With r²SCAN, we obtain for Ba5 Si6 [#65] an interband ε2 (0.5 eV) of 20, an interband ε2 (0.75 eV) of 19, an interband ε2 (1 eV) of 22, an interband ε2 (1.25 eV) of 12, an interband ε2 (1.5 eV) of 9.1 and an interband ε2 (2 eV) of 8.8.
With HSE06 with spin–orbit coupling, we obtain for mobile electrons in Ba3 Nb6 O26 Si4 [#189] a highest power factor over relaxation time (300 K) of 15 ×10¹⁰ W/(m K² s), a highest power factor over relaxation time (600 K) of 23 ×10¹⁰ W/(m K² s) and a highest power factor over relaxation time (900 K) of 32 ×10¹⁰ W/(m K² s).
With r2SCAN with HSE06 band edges, we obtain for Ca on Ga's site in Ca5Ga6O14 [Cmc21] (site 8b at 0.24 0.1 0.27) (remark: further charges may be stable) a transition level above valence band (0/-1) of 1.55 eV and a transition level below conduction band (0/-1) of 3.35 eV.
Calculations on P-421m BaSe3(100) on Ama2 Sr2SnS4(100) with r2SCAN+rVV10 yield a work of separation of 0.52 J/m², a shortest distance across of 3.00 Å and an interface dipole of 1.07 eV.
Calculations on Fe1 Mo2 Nb1 Se8 [#25] with r²SCAN yield a mean field temperature of 529 K and a Curie Weiss temperature of 529 K.
Calculations on Br2 Cl4 Hf1 Se4 [#2] with r2SCAN+rVV10 shifted to the HSE06 gap yield a refractive index at 589 nm (at 41° from a) of 2.34, a refractive index at 589 nm (at 49° from a) of 3.87 and a refractive index at 589 nm (at 36° from b) of 5.72.
With HSE06, we obtain for Cd1 K1 O2 Rb1 [#107] a calculated smallest direct gap of 2.991 eV.
With r²SCAN, we obtain for Ga3 Ni5 Si2 [#63] a colour CIELAB (L*) of 73, a colour CIELAB (a*) of 1, a colour CIELAB (b*) of 4 and a colour CIELAB (C*) of 4.
With r2SCAN with HSE06 band edges, we obtain for an indium-on-zinc antisite in Cu1 In1 S5 Zn3 [#1] (1a site (0.0, 0.2, 0.4), most favorable growth conditions for the defect) a formation energy with Fermi level at valence band top (charge +1) of -1.02 eV, a formation energy with Fermi level at valence band top (charge 0) of 1.13 eV and a formation energy with Fermi level at valence band top (charge -1) of 3.52 eV.
With MACE-MPA-0 (machine-learned potential), we obtain for PbZnS2O8 [P-3] (remark: without LO-TO splitting) a top optical phonon of 1080 cm-1.
With r2SCAN with HSE06 band edges, we obtain for N on O's site in Ca3Zn3Te2O12 [Ia-3d] (in the growth that favours it most) a formation energy with Fermi level in mid gap of 3.74 eV.
Calculations on Hf1 S3 Sn1 [#11] with r2SCAN+rVV10 yield a mean Bader basin volume (Hf) of 12.5 Å³, a mean Bader basin volume (Sn) of 22.7 Å³ and a mean Bader basin volume (S) of 28.1 Å³.
Calculations on Na₆P₄O₁₀·4H₂O [#2] with HSE06 yield a calculated band gap of 4.96 eV.
Calculations on a vertical YOI/ZrSeS heterostructure of monolayers with r2SCAN+rVV10 with HSE06 band edges (remark: this method failed a lab check: barrier for holes) yield a hole barrier from the lower sheet into the upper of 0.592 eV.
Calculations on R-3m MgCN2(01-12) on P-3m1 Sm2O2Se(01-11) with r2SCAN+rVV10 with HSE06 band edges (remark: 4f levels left out) yield a valence offset (film less substrate) of -1.62 eV and a conduction offset (film less substrate) of 0.44 eV.
Calculations on Sb1 Sn3 Te2 [#71] with r2SCAN+rVV10 yield a states at the Fermi level per eV per atom of its element (Sn 5s) of 0.17, a states at the Fermi level per eV per atom of its element (Sn 5p) of 0.21, a states at the Fermi level per eV per atom of its element (Sb 5s) of 0.026, a states at the Fermi level per eV per atom of its element (Sb 5p) of 0.58, a states at the Fermi level per eV per atom of its element (Te 5s) of 0.021 and a states at the Fermi level per eV per atom of its element (Te 5p) of 0.34.